DFT results

SevenNet-0 (machine-learned potential) gives NaAgTe [F-43m] a cell volume (12 atoms) of 333.6 Å³ and a volume per atom of 27.80 Å³.